{"formula": "GaK3Te3", "sg": "P2_1/c, #14", "xc": "r²SCAN+rVV10", "electron mass parallel to the b-axis [m_e]": 0.60, "electron mass 8° off the ab-plane normal [m_e]": 0.88, "electron effective mass along a direction 8° from [100] [m_e]": 1.9}
{"formula": "CaLaS4Y2", "sg": "P2/m, #10", "xc": "r2SCAN", "interband ε_2 at 3 eV": 0.97, "interband ε_2 at 5 eV": 3.5}